Simulation summary

Within r2SCAN, a (101)-oriented surface of barium niobium oxide Ba2Nb5O9 (P4/mmm) (terminated by half a layer of O over Nb2O2, 2 O and BaNbO and, on the other side, terminated by half a layer of O over BaNbO, NbO, BaNbO, 2 O and Nb2O2) is found to have an average surface energy of 1.61 J m⁻² and an average tensile surface stress (τ11 + τ22)/2 of 1.4 N/m. Within r2SCAN+rVV10, C18H20O8P2Pb (C2) is found to have an E_hull of 160 meV atom⁻¹, a cohesive energy of the solid of 4.95 eV per atom, a ρ of 2.22 g/cm^3 and a heat of formation with spin-orbit effects included of -0.488 eV per atom. Within r2SCAN+rVV10, body-centered cubic Nb(110)/rhombohedral NdAlO3(10-14) (remark: this method failed a lab check: work of separation) is found to have a work of separation of 2.01 J m⁻². Within r2SCAN, intermetallic VCr2Ni9 (P4/mmm) is found to have a plasma frequency of 3.02 eV, an RMS Fermi velocity of 2.52 ×10⁵ m/s, a ρλ of 16.7 ×10⁻¹⁶ Ω m², a minimum unscreened plasma frequency of 2.13 eV, a maximum Drude plasma frequency of 3.38 eV and a ρλ product along the best axis of 13.5 ×10⁻¹⁶ Ω m². YCo4In (F-43m) was studied in r2SCAN, where its optical absorption per unit volume of a small spherical particle in water between 400 and 700 nm equals 16 μm²/μm³ and its optical absorption per unit volume of a small spherical particle in water between 700 and 1350 nm equals 5.8 μm²/μm³. Within HSE06, the scandium aluminum tungsten oxide Sc2Al4WO12 (R-3) is found to have a calculated bandgap energy of 4.37 eV. A sheet of HfSeTe (P21/m) (2 layers) was studied in r2SCAN+rVV10, where its surface electron affinity (EA) equals 4.91 eV. Within DD-RSH-CAM, Zn at an interstitial site in 3C-silicon carbide (F-43m) (remark: further charges may be stable) is found to have an ε(+1/+2) − Ev of 2.29 eV, an Ec − ε(+1/+2) of 0.17 eV and an Ec − ε(0/+1) of 0.04 eV. Within r2SCAN + SOC, free holes in SmSF (P4/nmm) is found to have a maximum S²σ/τ at room temperature of 8.0 ×10¹⁰ W/(m K² s), a maximum S²σ/τ at 600 K of 29 ×10¹⁰ W/(m K² s) and a maximum S²σ/τ at 900 K of 53 ×10¹⁰ W/(m K² s). Cs4(HSeO4)(HSO4)3 (P1) was studied in r2SCAN, where its electron effective mass equals 1.30 m0. TeS2 (C2) was studied in r2SCAN+rVV10, where its volume equals 27.0 Å³ per atom. CsGaAsH (P3m1) was studied in GW (G₀W₀@PBE), where its calculated minimum vertical band gap equals 1.442 eV. the cesium cerium fluoride Cs4CeF7 (C2/m) was studied in r2SCAN+U, where its volume magnetization μ0M equals 0.036 T. Cl replacing O in Na5Pr4Si4O16F (I-4) (8g (0.11, 0.38, 0.03)) was studied in r2SCAN with HSE06 band edges, where its PL FWHM (300 K, hole capture, initial charge -1) equals 0.82 eV. Within HSE06, PdTeCl2 (P-1) is found to have a calculated bandgap energy of 1.74 eV. intermetallic Zr3TaCr8 (R3m) was studied in r2SCAN, where its formation enthalpy equals 0.14 eV per atom. MnPo (P4/nmm) was studied in HSE06, where its calculated bandgap energy equals 1.80 eV. Within LDA, intermetallic MnAu2 (I4/mmm) is found to have a volume of 15.5 Å³ per atom. Within PET-OMAD-S (machine-learned potential), magnesium sulfate (I41/amd) is found to have an elastic stiffness coefficient c44 of 55.86 GPa, a Voigt-Reuss-Hill Poisson ratio ν_VRH of 0.278, a longitudinal sound speed in the polycrystalline material of 6.994 km/s, a vt (polycrystal) of 3.880 km/s and a Debye temperature derived from elastic moduli of 593.5 K. Chevrel-phase MgMo3Se4 (P-1) was studied in r2SCAN, where its electron effective mass equals 1.40 m0. A vacancy on the O sublattice in monoclinic yttrium niobate (8f site at (0.25, 0.47, 0.2)) was studied in r2SCAN with HSE06 band edges (remark: further charges may be stable), where its number of unpaired electrons (q = +2) equals 0.00, its number of unpaired electrons (q = +1) equals 1, its number of unpaired electrons (q = 0) equals 0.00 and its number of unpaired electrons (q = -1) equals 1. zircon (ZrSiO4) was studied in HSE06, where its calculated bandgap energy equals 6.45 eV. When it is measured, the band gap is 6.5 eV (body-centred tetragonal, approximate). Within r2SCAN, the strontium ruthenium tantalum oxide SrRuTaO6 (P312) is found to have a shortest Ru–O distance of 1.95 Å, a shortest Ta–O distance of 1.99 Å and a shortest Sr–O distance of 2.54 Å. A (10-1)-oriented surface of CuWO3F2 (P21/m) (terminated by 2 F over W, from the bulk band edges) was studied in HSE06, where its E_vac − E_VBM equals 9.02 eV. the zirconium iridium nitride Zr4IrN2 (Cmcm) was studied in r2SCAN, where its L* equals 76, its colour parameter a* equals 2, its b* equals 9 and its chroma (C*ab) equals 9. Within r2SCAN, SrSi7P10 (P1) (300 K) is found to have a lattice contribution to the thermal conductivity along a within one grain of size 100 nm of 1.7 W/(m·K), a single-grain lattice thermal conductivity κl (b axis, 100 nm grain) of 1.4 W/(m·K) and a κL along c in a single 100 nm grain of 1.3 W/(m·K). KCoSe2 (R3m) was studied in HSE06, where its calculated minimum vertical band gap equals 2.123 eV. Y5Ge3 on c-BN(110) was studied in r2SCAN with HSE06 band edges (remark: this method failed its lab check), where its Schottky barrier height for electrons equals 2.52 eV and its Schottky barrier height for holes equals 3.26 eV. Within r2SCAN+rVV10, GeO (Pbcm) is found to have a principal component of the electric field gradient at the germanium site of -19.8 ×10²¹ V/m², a Ge-site field-gradient asymmetry parameter of 0.67, a Ge quadrupolar coupling constant CQ (absolute value) of 93.9 MHz, a highest nuclear quadrupole resonance frequency of germanium of 15.1 MHz, a principal component of the electric field gradient at the oxygen site of 5.81 ×10²¹ V/m² and an O-site field-gradient asymmetry parameter of 0.28. CuGaSnSe4 (I-4) was studied in r2SCAN+rVV10, where its single-crystal elastic constant C11 equals 61.6 GPa, its single-crystal elastic constant C12 equals 31.8 GPa, its single-crystal elastic constant C13 equals 33.0 GPa, its single-crystal elastic constant C33 equals 64.5 GPa, its single-crystal elastic constant C44 equals 32.3 GPa and its single-crystal elastic constant C66 equals 35.8 GPa. intermetallic Sr2ScBi2 (Ibam) was studied in HSE06, where its calculated bandgap energy equals 0.52 eV. MnFe2O4 (R-3m) was studied in r2SCAN+U+rVV10, where its net spin moment equals 0.00 μB per atom. As measured, MnFe2O4 (spinel, Fd-3m) has a saturation moment per atom of 0.714 μB (0 K).